Computed values

According to r2SCAN+rVV10, SiO$_{2}$(001) (α-cristobalite type) with an Ag(001) overlayer has a spacing of 1.10 Å.
At the r2SCAN+rVV10 level, ZrO$_{2}$(210) (polar orthorhombic hafnia type) with a TiAl(101) overlayer shows a spacing of 1.90 Å.
According to r2SCAN+rVV10, Cu(001) on In2O3(0001) (corundum structure) has a spacing of 1.37 Å.
According to r2SCAN+rVV10, rock salt-type NaCl(110) with a RuAl(110) overlayer has a spacing of 2.69 Å.
According to r2SCAN+rVV10, rock salt-type HfC(110) with a Sn(100) overlayer has a spacing of 2.27 Å.
At the r2SCAN+rVV10 level, scheelite-type SrMoO$_{4}$(112) with a Fe(110) overlayer shows a spacing of 1.13 Å.
According to r2SCAN+rVV10, GeO$_{2}$(0001) (quartz type) with a Cu(001) overlayer has a spacing of 2.56 Å.
According to r2SCAN+rVV10, Pd(111) on Li2O(111) (antifluorite structure) has a spacing of 2.31 Å.
At the r2SCAN+rVV10 level, TaN(11$\bar{2}$0) (ε-TaN type) with a La(001) overlayer shows a spacing of 2.15 Å.
According to r2SCAN+rVV10, Zn(0001) on Na2O(110) (antifluorite structure) has a spacing of 2.51 Å.
According to r2SCAN+rVV10, the TaN(100)/ZrSe$_{3}$ monolayer junction (remark: the sheet didn't stay whole) has a spacing of 2.558 Å, a work function of the contact of 3.079 eV and a change of vacuum level on adding the sheet of 2.268 eV.
According to r2SCAN+rVV10, SiO$_{2}$(0001) (quartz type) with a TiN(001) overlayer has a spacing of 2.95 Å.
At the r2SCAN+rVV10 level, Cu(001) on Zr-ended CaZrO3(010) (orthorhombic perovskite structure) shows a spacing of 1.88 Å.
At the r2SCAN+rVV10 level, HfO$_{2}$(101) (tetragonal zirconia type) with a Ni(111) overlayer shows a spacing of 1.64 Å.
According to r2SCAN+rVV10, Al-terminated γ-LiAlO2-type LiAlO$_{2}$(101) with a TiAl(101) overlayer has a spacing of 1.90 Å.
At the r2SCAN+rVV10 level, ZrO$_{2}$(101) (tetragonal zirconia type) with a Ta(110) overlayer shows a spacing of 1.30 Å.